Simulation summary

Calculations on Li3Pd2Sn (Fddd, No. 70) with r²SCAN yield an ωp of 4.76 eV, a r.m.s. Fermi speed of 7.58 ×10⁵ m/s, a ρλ of 17.5 ×10⁻¹⁶ Ω m², a minimum plasma frequency of 4.01 eV, a Drude plasma energy (maximum over directions) of 5.46 eV and a ρλ along the most favorable axis of 15.1 ×10⁻¹⁶ Ω m².
Calculations on Ba3Ag4Al4 (I-43m) with r²SCAN yield an ωp of 2.36 eV, a r.m.s. Fermi speed of 2.42 ×10⁵ m/s, a ρλ of 25.8 ×10⁻¹⁶ Ω m² and a spin polarization of the current of 17 %.
With r²SCAN, we obtain for Ca2Ni4GaP3 (P-4m2) an ωp of 4.53 eV, a r.m.s. Fermi speed of 4.45 ×10⁵ m/s, a ρλ of 11.3 ×10⁻¹⁶ Ω m², a minimum plasma frequency of 4.00 eV, a Drude plasma energy (maximum over directions) of 4.77 eV and a ρλ along the most favorable axis of 10.0 ×10⁻¹⁶ Ω m².
Calculations on Sc4CoAu (C2/c) with r²SCAN yield an ωp of 2.05 eV, a r.m.s. Fermi speed of 1.96 ×10⁵ m/s, a ρλ of 24.7 ×10⁻¹⁶ Ω m², a minimum plasma frequency of 1.87 eV, a Drude plasma energy (maximum over directions) of 2.25 eV and a ρλ along the most favorable axis of 21.3 ×10⁻¹⁶ Ω m².
With r²SCAN, we obtain for Ti10GeSb6 (P-31m, No. 162) an ωp of 1.91 eV, a r.m.s. Fermi speed of 1.88 ×10⁵ m/s, a ρλ of 29.3 ×10⁻¹⁶ Ω m², a minimum plasma frequency of 1.72 eV, a Drude plasma energy (maximum over directions) of 2.23 eV and a ρλ along the most favorable axis of 23.5 ×10⁻¹⁶ Ω m².
With r²SCAN, we obtain for Y2C2F (C2/c) an ωp of 2.60 eV, a r.m.s. Fermi speed of 4.16 ×10⁵ m/s, a ρλ of 31.5 ×10⁻¹⁶ Ω m², a minimum plasma frequency of 1.08 eV, a Drude plasma energy (maximum over directions) of 3.46 eV and a ρλ along the most favorable axis of 17.9 ×10⁻¹⁶ Ω m².
Calculations on CaAg2Ga2 (I4/mmm, No. 139) with r²SCAN yield an ωp of 6.42 eV, a r.m.s. Fermi speed of 8.28 ×10⁵ m/s, a ρλ of 10.4 ×10⁻¹⁶ Ω m², a minimum plasma frequency of 6.08 eV, a Drude plasma energy (maximum over directions) of 7.05 eV and a ρλ along the most favorable axis of 9.82 ×10⁻¹⁶ Ω m².
Calculations on NbVMn2 (Pmma, No. 51) with r²SCAN yield an ωp of 5.04 eV, a r.m.s. Fermi speed of 4.53 ×10⁵ m/s, a ρλ of 9.40 ×10⁻¹⁶ Ω m², a minimum plasma frequency of 4.36 eV, a Drude plasma energy (maximum over directions) of 5.47 eV and a ρλ along the most favorable axis of 7.87 ×10⁻¹⁶ Ω m².